Simulation summary

ringwoodite (magnesium orthosilicate), O-site F (F_O) by HSE06 -> transition level above valence band (+1/0) 5.60 eV, transition level below conduction band (+1/0) 1.39 eV, transition level above valence band (0/-1) 5.61 eV, transition level below conduction band (0/-1) 1.37 eV
CuAl3P2Se2 in P-4m2, no. 115, Se-site N (N_Se) by r2SCAN with HSE06 band edges (remark: further charges may be stable) -> transition level above valence band (0/-1) 0.70 eV, transition level below conduction band (0/-1) 1.21 eV
SrC2O2N2 in R3c, O vacancy, site 18b at 0.17 0.42 0.54 by r2SCAN with HSE06 band edges (remark: further charges may be stable) -> transition level above valence band (+2/+1) 0.53 eV, transition level below conduction band (+2/+1) 4.85 eV, transition level above valence band (+1/0) 2.08 eV, transition level below conduction band (+1/0) 3.30 eV, transition level above valence band (0/-1) 4.83 eV, transition level below conduction band (0/-1) 0.55 eV
Rb2CuTaSe4 in Fddd, no. 70, Se interstitial (Se_i) by r2SCAN+rVV10 with HSE06 band edges -> transition level above valence band (+1/0) 0.33 eV, transition level below conduction band (+1/0) 2.58 eV, transition level above valence band (0/-1) 2.33 eV, transition level below conduction band (0/-1) 0.58 eV, transition level above valence band (-1/-2) 2.86 eV, transition level below conduction band (-1/-2) 0.05 eV